First-principles data

When HfTeS4 [C2/m] is calculated with r²SCAN+rVV10, the electrons per atom (filled shells, Hf 5d) is 2.6, the electrons per atom (filled shells, Te 5s) is 2.0, the band centre from the valence band top (filled shells, Te 5s) is -11.54 eV, the electrons per atom (filled shells, Te 5p) is 2.9, the electrons per atom (filled shells, S 3p) is 4.6 and the band centre from the valence band top (filled shells, S 3p) is -2.97 eV.

We ran r²SCAN + spin-orbit coupling on C8H12N2O6 [P2_1, no. 4] and found that its valence spin splitting is 0.00 meV and its conduction spin splitting is 0.00 meV.

When electrons as charge carriers in Sr4N2S [Cmcm, no. 63] is calculated with HSE06 + spin-orbit coupling, the highest power factor over relaxation time (300 K) is 2.2 ×10¹⁰ W/(m K² s), the highest power factor over relaxation time (600 K) is 5.7 ×10¹⁰ W/(m K² s) and the highest power factor over relaxation time (900 K) is 9.9 ×10¹⁰ W/(m K² s).

When the (001) facet of Cd6(SH)S5Cl [P2_1/m, no. 11] is calculated with r²SCAN+rVV10, the surface semilocal ionisation energy is 6.12 eV and the surface semilocal electron affinity is 4.29 eV.